First-principles data

We ran HSEsol on CsNbI₄Cl₂ (C2/m, monoclinic) and found that its unit cell volume is 632.0 Å³, its number of formula units Z is 2 and its volume per atom is 39.50 Å³.

We ran BLYP on dolomite-type MgCdC2O6 (R-3) and found that its unit cell volume (hexagonal axes, 30 atoms) is 330.3 Å³ and its volume per atom is 11.01 Å³.

When CsSnF3 (Pm-3m) is calculated with LDA, the volume of the unit cell (5 atoms) is 98.21 Å³.

When Li2FeO4 (I-4) is calculated with PBE, the volume of the unit cell (Z = 2) is 178.2 Å³.

We ran PBEsol on Mg₃Hf₂TiIr₃Al₃ (Imm2, orthorhombic) and found that its conventional cell volume is 377.2 Å³ and its number of atoms in the cell is 24.

We ran r²SCAN on NdNiGa4 (Cmcm) and found that its unit cell volume (24 atoms) is 421.7 Å³ and its volume per atom is 17.57 Å³.

When Rb₄SnO₄ (P4̄2₁c, tetragonal) is calculated with PBE, the unit cell volume is 427.5 Å³, the number of formula units Z is 2 and the volume per atom is 23.75 Å³.

When Zr₃TiCo₄Ni₄Zn₄ (I4̄2m, tetragonal) is calculated with PBEsol, the unit cell volume is 416.5 Å³ and the number of formula units Z is 2.